{"formula": "NiAl (110) coating on wurtzite-type ZnO (112̄0)", "xc": "r²SCAN+rVV10 with HSE06 band edges", "φ_Bn [eV]": -0.08}
{"formula": "BeTe (001) covered by MoPt₂Si₃", "xc": "r²SCAN with HSE06 band edges", "remark": "this method failed its lab check", "φ_Bn [eV]": 1.92, "φ_Bp [eV]": 0.49}
{"formula": "Mo3P on AlN(10-10)", "xc": "r²SCAN with HSE06 band edges", "remark": "this method failed its lab check", "φ_Bn [eV]": 2.50, "φ_Bp [eV]": 3.11}
{"formula": "Pnma TiSi(210) on P63mc ZnO(10-10)", "xc": "r²SCAN+rVV10 with HSE06 band edges", "remark": "this method failed a lab check: a barrier's change between two metals on one substrate", "φ_Bn [eV]": 0.0196, "φ_Bp [eV]": 2.50}
{"formula": "GaN covered by amorphous Al₀.₇La₀.₃O₁.₅", "xc": "r²SCAN with hybrid band edges", "remark": "a learned potential made the glass; this method failed a lab check: barrier for electrons", "conduction band discontinuity (Al₀.₇La₀.₃O₁.₅ relative to GaN) [eV]": 2.44}
{"formula": "Pm-3m TiIr3(100) on F-43m GaSb(100)", "xc": "r²SCAN+rVV10 with HSE06 band edges", "remark": "this method failed a lab check: a barrier's change between two metals on one substrate", "φ_Bn [eV]": 0.707, "φ_Bp [eV]": -0.0923}
{"formula": "Pm-3m CuAu3(111) on Fd-3m Si(111)", "xc": "r²SCAN+rVV10 with HSE06 band edges", "remark": "this method failed a lab check: a barrier's change between two metals on one substrate", "φ_Bn [eV]": 0.74, "φ_Bp [eV]": 0.38}
{"formula": "cubic TbAs (100) on a monoclinic Y₂SiO₅ (101̄) substrate", "xc": "r²SCAN+rVV10 with HSE06 band edges", "remark": "this method failed a lab check: a barrier's change between two metals on one substrate; 4f levels left out", "φ_Bn [eV]": 2.35, "φ_Bp [eV]": 4.21}
{"formula": "cubic InTe (100) on a tetragonal Sr₃Ti₂O₇ (001) substrate", "xc": "r²SCAN+rVV10 with HSE06 band edges", "remark": "this method failed a lab check: a barrier's change between two metals on one substrate", "φ_Bn [eV]": 1.31, "φ_Bp [eV]": 2.14}
{"formula": "Pnma PtSi(011) on Fd-3m Si(111)", "experiment": "PtSi on Si: Schottky barrier for electrons 0.85 eV (lightly doped n-type), Schottky barrier for holes 0.23 eV ((001) face, polycrystalline silicide, laterally homogeneous, I/V)", "xc": "r²SCAN+rVV10 with HSE06 band edges", "remark": "this method failed a lab check: a barrier's change between two metals on one substrate", "φ_Bn [eV]": 0.840, "φ_Bp [eV]": 0.276}
{"formula": "tetragonal Zr₃Te (100) on a cubic TiCoSb (100) substrate", "xc": "r²SCAN+rVV10 with HSE06 band edges", "remark": "this method failed a lab check: a barrier's change between two metals on one substrate", "φ_Bn [eV]": 0.35, "φ_Bp [eV]": 1.05}
{"formula": "Ti (0001)/single-layer h-BN", "xc": "r²SCAN+rVV10 with HSE06 band edges", "φ_Bn [eV]": 1.80, "φ_Bp [eV]": 3.821}
{"formula": "H-terminated diamond (110) covered by LaGe", "xc": "r²SCAN with HSE06 band edges", "remark": "this method failed its lab check", "φ_Bn [eV]": 3.39, "φ_Bp [eV]": 1.90}
{"formula": "cubic Pd (111) on an orthorhombic BeSiN₂ (100) substrate", "xc": "r²SCAN+rVV10 with HSE06 band edges", "remark": "this method failed a lab check: a barrier's change between two metals on one substrate", "φ_Bn [eV]": 4.07, "φ_Bp [eV]": 2.43}
{"formula": "O-terminated diamond (111) covered by Yb", "xc": "r²SCAN with HSE06 band edges", "remark": "this method failed its lab check", "φ_Bn [eV]": 4.16, "φ_Bp [eV]": 1.14}
{"formula": "I4/mmm TaNi2(001) on Pm-3m KZnF3(100), fit 2", "xc": "r²SCAN+rVV10 with HSE06 band edges", "remark": "this method failed a lab check: a barrier's change between two metals on one substrate", "φ_Bn [eV]": 2.66, "φ_Bp [eV]": 3.72}